First-principles data

When Sr2MnHfO6 in P4/mmm is calculated with r2SCAN+U, the Mn quadrupolar coupling magnitude is 85.1 MHz, the highest zero-field quadrupole resonance frequency of the Mn nuclei is 25.5 MHz, the principal EFG component Vzz at the Hf site is 33.7 ×10²¹ V/m², the EFG asymmetry parameter η at the Hf site is 0.00, the Hf quadrupolar coupling magnitude is 2749 MHz and the highest zero-field quadrupole resonance frequency of the Hf nuclei is 589 MHz. We ran DFT (r2SCAN) on C1 Co2 P1 Sc1 in No. 63 and found that its Co quadrupolar coupling magnitude is 22.2 MHz, its highest zero-field quadrupole resonance frequency of the Co nuclei is 4.30 MHz, its principal EFG component Vzz at the C site is -2.34 ×10²¹ V/m², its EFG asymmetry parameter η at the C site is 0.75, its principal EFG component Vzz at the P site is 2.25 ×10²¹ V/m² and its EFG asymmetry parameter η at the P site is 0.36. We ran DFT (r2SCAN) on cesium rubidium mercury fluoride (CsRb₂HgF₆) in No. 14 and found that its Rb quadrupolar coupling magnitude is 14.9 MHz and its highest zero-field quadrupole resonance frequency of the Rb nuclei is 7.89 MHz. When Ge2 Sb1 Ti8 in No. 12 is calculated with DFT (r2SCAN), the Sb quadrupolar coupling magnitude is 94.6 MHz and the highest zero-field quadrupole resonance frequency of the Sb nuclei is 28.0 MHz. When intermetallic MgCrRh₄In₂ in No. 123 is calculated with DFT (r2SCAN), the Cr quadrupolar coupling magnitude is 1.51 MHz, the highest zero-field quadrupole resonance frequency of the Cr nuclei is 0.862 MHz, the principal EFG component Vzz at the Rh site is 2.27 ×10²¹ V/m² and the EFG asymmetry parameter η at the Rh site is 0.60. We ran DFT (r2SCAN) on BaSrInSn in Amm2 and found that its Sr quadrupolar coupling magnitude is 10.3 MHz, its highest zero-field quadrupole resonance frequency of the Sr nuclei is 1.63 MHz, its principal EFG component Vzz at the In site is -3.39 ×10²¹ V/m², its EFG asymmetry parameter η at the In site is 0.53, its In quadrupolar coupling magnitude is 63.3 MHz and its highest zero-field quadrupole resonance frequency of the In nuclei is 10.3 MHz. When calcium lanthanum nickel boride (CaLaNi₈B₂) in No. 191 is calculated with DFT (r2SCAN), the La quadrupolar coupling magnitude is 41.4 MHz, the highest zero-field quadrupole resonance frequency of the La nuclei is 8.87 MHz, the principal EFG component Vzz at the B site is -0.49 ×10²¹ V/m², the EFG asymmetry parameter η at the B site is 0.00, the B quadrupolar coupling magnitude is 0.476 MHz and the highest zero-field quadrupole resonance frequency of the B nuclei is 0.238 MHz. We ran DFT (r2SCAN) on intermetallic Mg₃Ni₂PtIn₃ in No. 189 and found that its Ni quadrupolar coupling magnitude is 6.31 MHz, its highest zero-field quadrupole resonance frequency of the Ni nuclei is 3.15 MHz, its principal EFG component Vzz at the In site is 4.68 ×10²¹ V/m², its EFG asymmetry parameter η at the In site is 0.33, its In quadrupolar coupling magnitude is 87.4 MHz and its highest zero-field quadrupole resonance frequency of the In nuclei is 14.4 MHz. We ran r2SCAN+rVV10 on TiSbTe4 in C2/m and found that its Sb quadrupolar coupling magnitude is 68.3 MHz and its highest zero-field quadrupole resonance frequency of the Sb nuclei is 18.7 MHz. We ran DFT (r2SCAN) on barium indium zirconium oxide (Ba₂InZrO₆) in No. 123 and found that its In quadrupolar coupling magnitude is 23.2 MHz and its highest zero-field quadrupole resonance frequency of the In nuclei is 3.87 MHz. When Ba4 Ca1 Mn2 Mo1 O12 in No. 160 is calculated with r2SCAN+U, the Mo quadrupolar coupling magnitude is 1.78 MHz and the highest zero-field quadrupole resonance frequency of the Mo nuclei is 0.534 MHz. When intermetallic ZrPd₂Zn₂ in No. 12 is calculated with DFT (r2SCAN), the Pd quadrupolar coupling magnitude is 68.8 MHz, the highest zero-field quadrupole resonance frequency of the Pd nuclei is 20.4 MHz, the principal EFG component Vzz at the Zn site is -1.37 ×10²¹ V/m², the EFG asymmetry parameter η at the Zn site is 0.53, the Zn quadrupolar coupling magnitude is 4.05 MHz and the highest zero-field quadrupole resonance frequency of the Zn nuclei is 1.16 MHz. When strontium nickel platinum germanide (Sr₂NiPt₄Ge₃) in No. 115 is calculated with DFT (r2SCAN), the Ni quadrupolar coupling magnitude is 7.37 MHz and the highest zero-field quadrupole resonance frequency of the Ni nuclei is 4.01 MHz. We ran DFT (r2SCAN) on gadolinium rhodium boride (Gd₂Rh₅B₄) in No. 69 and found that its B quadrupolar coupling magnitude is 0.687 MHz and its highest zero-field quadrupole resonance frequency of the B nuclei is 0.374 MHz. We ran DFT (r2SCAN) on intermetallic CaCuZn₂ in No. 160 and found that its Cu quadrupolar coupling magnitude is 32.3 MHz and its highest zero-field quadrupole resonance frequency of the Cu nuclei is 16.2 MHz. We ran r2SCAN+rVV10 on C7H7NO3S in P-1 and found that its S quadrupolar coupling magnitude is 31.4 MHz and its highest zero-field quadrupole resonance frequency of the S nuclei is 15.9 MHz. We ran DFT (r2SCAN) on intermetallic HfRhCuZn in No. 119 and found that its Zn quadrupolar coupling magnitude is 0.363 MHz and its highest zero-field quadrupole resonance frequency of the Zn nuclei is 0.109 MHz. We ran r2SCAN+U+rVV10 on rubidium potassium vanadium chloride (Rb₃KVCl₆) in No. 167 and found that its K quadrupolar coupling magnitude is 3.85 MHz, its highest zero-field quadrupole resonance frequency of the K nuclei is 1.92 MHz, its principal EFG component Vzz at the V site is -0.033 ×10²¹ V/m², its EFG asymmetry parameter η at the V site is 0.00, its V quadrupolar coupling magnitude is 0.041 MHz and its highest zero-field quadrupole resonance frequency of the V nuclei is 0.009 MHz. When nickel aluminum germanide (Ni₄AlGe) in No. 26 is calculated with DFT (r2SCAN), the Ge quadrupolar coupling magnitude is 31.5 MHz and the highest zero-field quadrupole resonance frequency of the Ge nuclei is 5.24 MHz. When cesium rubidium silver antimonide (CsRbAgSb) in No. 40 is calculated with r2SCAN+rVV10, the Sb quadrupolar coupling magnitude is 123 MHz and the highest zero-field quadrupole resonance frequency of the Sb nuclei is 34.4 MHz. We ran DFT (r2SCAN) on intermetallic Hf₃Zr₂In₂ in No. 12 and found that its In quadrupolar coupling magnitude is 115 MHz and its highest zero-field quadrupole resonance frequency of the In nuclei is 18.2 MHz. When As4 Cs2 Ge1 Mg3 in No. 21 is calculated with r2SCAN+rVV10, the Ge quadrupolar coupling magnitude is 2.88 MHz, the highest zero-field quadrupole resonance frequency of the Ge nuclei is 0.480 MHz, the principal EFG component Vzz at the As site is 21.9 ×10²¹ V/m², the EFG asymmetry parameter η at the As site is 0.25, the As quadrupolar coupling magnitude is 164 MHz and the highest zero-field quadrupole resonance frequency of the As nuclei is 83.0 MHz. We ran r2SCAN+rVV10 on Br4 Cs2 Ge1 I2 in No. 139 and found that its Ge quadrupolar coupling magnitude is 8.10 MHz, its highest zero-field quadrupole resonance frequency of the Ge nuclei is 1.35 MHz, its principal EFG component Vzz at the I site is 68.0 ×10²¹ V/m², its EFG asymmetry parameter η at the I site is 0.00, its I quadrupolar coupling magnitude is 1132 MHz and its highest zero-field quadrupole resonance frequency of the I nuclei is 339 MHz. We ran DFT (r2SCAN) on MnAl in I41/amd and found that its Al quadrupolar coupling magnitude is 4.74 MHz and its highest zero-field quadrupole resonance frequency of the Al nuclei is 1.42 MHz.